Calculated properties

## hexagonal WS2 in P-6m2
r²SCAN + SOC results
remark: The undoped crystal's own electrons and holes change the coefficient by 10 μV/K or more up to 10¹⁸ per cm³ at 900 K, and the second set's often at heavier doping and lower temperature too. Those values hang on the gap, and on giving electrons and holes the same relaxation time. r2SCAN usually makes a gap too narrow. HSE06 gives these bands a gap of 1.59 eV
S_undoped(600 K) with DOS scattering: 606 μV K⁻¹
S_undoped(900 K) with DOS scattering: 470 μV K⁻¹

## tetragonal Ba2PdZn4Ge3 in P-4m2
DFT (r2SCAN) results
mean interband ε″ (800–2500 nm): 21

## DyV2O6 in P-31m
hybrid DFT (HSE06) results
electronic DOS in a window of about ±0.2 eV centered on the Fermi energy: 0.389 states/eV per atom
spin polarisation near the Fermi level: -100 %
maximum site-projected spin moment: 4.954 μB

## hexagonal Ga3AlSe4 in P63mc
r²SCAN+rVV10 results
pressure derivative of the band gap: -179 meV/GPa
calculated change in band gap per unit volumetric strain: 4.75 eV
calculated slope of the minimum direct gap vs. ln(V/V_0): 0.69 eV
bulk modulus under hydrostatic loading: 26.6 GPa

## triclinic C15H22AlNO in P-1
r²SCAN+rVV10 results
Bader partial charge averaged over N sites: -1.29 e
Bader partial charge averaged over Al sites: 2.43 e
Bader partial charge averaged over O sites: -1.23 e

## B0.35Si0.33Al0.32OxNy glass (N/(N+O) = 0.38)
DFT (r2SCAN) results
remark: a learned potential made the glass
static dielectric constant ε_0: 6.126

## monoclinic ZnCl2 in P21/c
r²SCAN+rVV10 results
d_NN(Zn–Cl): 2.27 Å

## monoclinic Sr3Al2Si4 in C2/m
hybrid DFT (HSE06) results
calculated VBM–CBM gap: 0.0 eV

## tetragonal NaNd(SeO4)2 in I-4m2
DFT (r2SCAN) results
ΔH_f: -1.7 eV atom⁻¹

## LiNiSn in P21/m, (10-1) surface, no spin
DFT (r2SCAN) results
γ_surf: 0.9 J/m^2

## cubic Rb2Se(331), terminated by Rb over Se, from the bulk band edges
hybrid DFT (HSE06) results
surface ionization energy: 4.0 eV

## K2NiF4-type Ba2SnO4, point defect V_Ba, at the defect's most favorable μ limit
r²SCAN with HSE06 band edges results
E_form at the VBM (q = +2): 3.80 eV
E_form at the VBM (q = 0): 4.90 eV
E_form at the VBM (q = -1): 4.92 eV
E_form at the VBM (q = -2): 6.17 eV

## orthorhombic Gd2UO6 in Immm
DFT (r2SCAN) results
effective hole mass parallel to a: 1.3 m₀
m_h* along b: 2.1 m₀
hole effective mass along c: 2.9 m₀

## Mg0.5Zn0.5WO4 in P2/c, random mixed crystal
hybrid DFT (HSE06) results
E_c(k ≈ (0.26, 0.36, −0.25)) − E_VBM: 4.86 eV
E_g to the CB edge at Γ: 4.97 eV
E_c(k ≈ (0.4, 0.29, 0.11)) − E_VBM: 4.99 eV

## Mg2ZrO4 in C2/m, electrons
HSE06 + SOC results
S at carrier concentration 1e+18 cm⁻³ and T = 300 K: -478 μV K⁻¹
S at carrier concentration 1e+19 cm⁻³ and T = 300 K: -284 μV K⁻¹
S at carrier concentration 1e+20 cm⁻³ and T = 300 K: -119 μV K⁻¹
S at carrier concentration 1e+21 cm⁻³ and T = 300 K: -49 μV K⁻¹

## KMgFe(PO4)2 in P21/c
hybrid DFT (HSE06) results
calculated lowest direct bandgap: 4.04 eV

## tetragonal Tl24SrHg7Br40(103) in I-4m2
DFT (r2SCAN) results
remark: perhaps lowered by a distortion
γ_surf: 0.1 J/m^2

## tetragonal ScMnInBi3 in P4/mbm
r²SCAN+rVV10 results
density: 9.16 g/cm^3
signed distance to the hull of all other phases (positive above): 77 meV per atom
cohesive energy of the solid: 3.23 eV atom⁻¹
density of states at the Fermi level: 0.30 per eV per atom

## trigonal InGa5AsSb5 in P3m1, uniaxial [0001] strain of -1.2%
PET-OMat-S (machine-learned potential) results
E(ε) − E(0): 1.118 meV per atom
longitudinal stress in uniaxial tension (+) or compression (−): -1.013 GPa

## monoclinic TiSe3 in P21/m
r²SCAN+rVV10 results
electron band mass: 0.48 m₀

## tetragonal La2CoNi3Sb4 in P-4m2
DFT (r2SCAN) results
volume scaling exponent of the magnetic moment: 0.71
bulk modulus under hydrostatic loading: 101 GPa

## orthorhombic YPdIn4 in Cmcm
DFT (r2SCAN) results
Drude plasma frequency: 4.07 eV
√⟨v_F²⟩: 7.54 ×10⁵ m/s
λ × ρ_0: 23.8 ×10⁻¹⁶ Ω m²
minimum unscreened plasma frequency: 3.14 eV
largest intraband plasma frequency: 5.06 eV
product of resistivity and electron mean free path along the most favourable axis: 16.0 ×10⁻¹⁶ Ω m²

## tetragonal ZrMnAs2 in P4/nmm
DFT (r2SCAN) results
magnetic moment per atom: 0.9 μB per atom

## C5H6N2O2 in Ibam
r²SCAN+rVV10 results
m_e* (DOS): 8.3 m₀
effective density of states for electrons at T = 300 K: 6e+20 cm⁻³
CB1–CB2 separation: 0.00 eV
hole mass: 8.5 m₀
hole density-of-states effective mass: 9.5 m₀
effective density of states in the valence band at 300 K: 7.4e+20 cm⁻³